Simulation summary

Q: What does r²SCAN give for the (010) surface of Ti2AgAl3 (space group Cmmm) (12.4 Å film)?
A: The density of states within about 0.2 eV of the Fermi level is 0.653 states/eV per atom.

Q: What does r²SCAN give for TiV2C2 (space group R-3m)?
A: The density of states within about 0.2 eV of the Fermi level is 0.330 states/eV per atom, the Drude plasma energy (mean over directions) is 3.283 eV, the Drude plasma energy (in the basal plane) is 3.375 eV, the Drude plasma energy (along c) is 3.089 eV, the resistivity times mean free path, ρλ (mean over directions) is 20.12 10⁻¹⁶ Ω m² and the resistivity times mean free path, ρλ (in the basal plane) is 19.59 10⁻¹⁶ Ω m².

Q: What does r2SCAN+SOC give for SrCa2Ir (space group Cmcm)?
A: The density of states within about 0.2 eV of the Fermi level is 0.561 states/eV per atom.

Q: What does MS-PBEl give for In2Ge5 (space group R-3m) (remark: doubtful)?
A: The density of states within about 0.2 eV of the Fermi level is 0.426 states/eV per atom.

Task: estimate the PBEsol result for FeSi2 (space group P4/mmm) (+1% uniaxial strain along [001]).
Answer: density of states within about 0.2 eV of the Fermi level 0.405 states/eV per atom, mean Fermi velocity 2.542 10⁵ m/s, energy relative to the unstrained cell 1.560 meV/atom and uniaxial stress, positive in tension 4.155 GPa

Task: estimate the r2SCAN+SOC result for Ta3Mo2 (space group I4/mmm).
Answer: density of states within about 0.2 eV of the Fermi level 0.858 states/eV per atom

Task: estimate the optB88-vdW result for ZnBi2 (space group P-3m1) (+3.6% shear strain between [1-100] and [0001]) (remark: doubtful: the cells may differ in a second way, such as a distortion that only some of them made, so their differences needn't come from the stated change).
Answer: density of states within about 0.2 eV of the Fermi level 0.442 states/eV per atom

Task: estimate the r²SCAN result for a freestanding sheet of V2Se (space group P4/nmm) (3 layers).
Answer: density of states within about 0.2 eV of the Fermi level 0.750 states/eV per atom

Q: What does rMS-RPBEl give for Co3Ni7 (space group Amm2) (+2% uniaxial strain along [100])?
A: The density of states within about 0.2 eV of the Fermi level is 0.890 states/eV per atom, the spin polarisation near the Fermi level is -66.94 % and the largest spin moment on one atom is 1.877 μB.

Q: What does rVV10 give for Pt5PbP (space group P4/mmm)?
A: The density of states within about 0.2 eV of the Fermi level is 0.351 states/eV per atom.

Task: estimate the LDA result for SrCo3B (space group Imma).
Answer: density of states within about 0.2 eV of the Fermi level 1.024 states/eV per atom, spin polarisation near the Fermi level -56.02 % and largest spin moment on one atom 1.186 μB

Task: estimate the PBEsol result for Hf2Mn3Ir (space group R-3m) (spins parallel).
Answer: density of states within about 0.2 eV of the Fermi level 1.196 states/eV per atom, spin polarisation near the Fermi level -1.45 % and largest spin moment on one atom 0.686 μB

Task: estimate the HSE06 result for TaNbSi2C4 (space group P3m1) (-3% biaxial strain in the (10-10) plane) (remark: doubtful).
Answer: density of states within about 0.2 eV of the Fermi level 0.268 states/eV per atom

Q: What does PBEsol give for MoWB (space group Cmcm) (on the lattice of NbWB)?
A: The density of states within about 0.2 eV of the Fermi level is 0.441 states/eV per atom and the resistivity times mean free path, ρλ (mean over directions) is 10.67 10⁻¹⁶ Ω m².

Q: What does r²SCAN give for the Hf3C2 (11-20) surface (space group R-3m) (9.8 Å film)?
A: The density of states within about 0.2 eV of the Fermi level is 0.599 states/eV per atom.

Q: What does HSE06 give for MoSi2-type HfPd2?
A: The density of states within about 0.2 eV of the Fermi level is 0.474 states/eV per atom and the mean Fermi velocity is 5.127 10⁵ m/s.

Task: estimate the LAK result for CdIn7 (space group Fm-3m) (remark: doubtful).
Answer: density of states within about 0.2 eV of the Fermi level 0.329 states/eV per atom

Task: estimate the AM05 result for TiAu4 (space group I4/m) (+3% uniaxial strain along [110]).
Answer: density of states within about 0.2 eV of the Fermi level 0.604 states/eV per atom

Q: What does r2SCAN+SOC give for the YHf5N6 (010) surface (space group C2/m) (14.5 Å film) (remark: doubtful)?
A: The density of states within about 0.2 eV of the Fermi level is 0.354 states/eV per atom.

Task: estimate the HISS result for Zr2Ti3Ir (space group R-3m).
Answer: density of states within about 0.2 eV of the Fermi level 0.969 states/eV per atom

Q: What does r²SCAN give for L12 Pt3Cd (+1.6% biaxial strain in the (001) plane)?
A: The density of states within about 0.2 eV of the Fermi level is 0.888 states/eV per atom, the mean Fermi velocity is 4.454 10⁵ m/s, the energy relative to the unstrained cell is 4.277 meV/atom and the mean in-plane stress, positive in tension is 2.462 GPa.

Task: estimate the mBEEF result for L12-ordered Au3Cu (+1% biaxial strain in the (110) plane) (remark: doubtful: the k-mesh, or the interpolation on it, may be too coarse).
Answer: density of states within about 0.2 eV of the Fermi level 0.305 states/eV per atom and mean Fermi velocity 8.463 10⁵ m/s

Task: estimate the r2SCAN+rVV10 result for the β-WB (100) surface (space group Cmcm) (4.7 Å film).
Answer: density of states within about 0.2 eV of the Fermi level 0.618 states/eV per atom

Q: What does PBEsol give for Fe6PtPdNi2 (space group P4mm) (-4.5% biaxial strain in the (001) plane, other dimensions held)?
A: The density of states within about 0.2 eV of the Fermi level is 0.860 states/eV per atom, the spin polarisation near the Fermi level is -3.92 %, the largest spin moment on one atom is 2.641 μB, the energy relative to the unstrained cell is 48.51 meV/atom and the mean in-plane stress, positive in tension is -15.57 GPa.

Task: estimate the rVV10 result for CdSnSe2 (space group P4/mmm).
Answer: density of states within about 0.2 eV of the Fermi level 0.199 states/eV per atom and mean Fermi velocity 7.030 10⁵ m/s

Q: What does r2SCAN+SOC give for B19 MoIr (space group Pmma) (-1% uniaxial strain along [001])?
A: The density of states within about 0.2 eV of the Fermi level is 0.663 states/eV per atom, the mean Fermi velocity is 5.560 10⁵ m/s, the energy relative to the unstrained cell is 2.395 meV/atom and the uniaxial stress, positive in tension is -4.995 GPa.

Task: estimate the PBEsol result for the 3R-CaGe2 (11-20) surface (7.9 Å film).
Answer: density of states within about 0.2 eV of the Fermi level 0.529 states/eV per atom

Task: estimate the r²SCAN result for the (010) surface of InGa3AsSb3 (space group Cm) (5.5 Å film).
Answer: density of states within about 0.2 eV of the Fermi level 0.314 states/eV per atom

Task: estimate the WC result for HfPd2In (space group P4/mmm) (+0.8% biaxial strain in the (001) plane).
Answer: density of states within about 0.2 eV of the Fermi level 0.527 states/eV per atom and mean Fermi velocity 3.941 10⁵ m/s

Q: What does rev-vdW-DF2 give for VWCN (space group P3m1) (+1.6% uniaxial strain along [11-20])?
A: The density of states within about 0.2 eV of the Fermi level is 0.224 states/eV per atom and the mean Fermi velocity is 2.677 10⁵ m/s.

Q: What does v2-sregTM give for AlB2 (space group P6/mmm) (+3% uniaxial strain along [11-20])?
A: The density of states within about 0.2 eV of the Fermi level is 0.123 states/eV per atom.

Task: estimate the rSCAN result for MoW6Al (space group P4/mmm).
Answer: density of states within about 0.2 eV of the Fermi level 0.548 states/eV per atom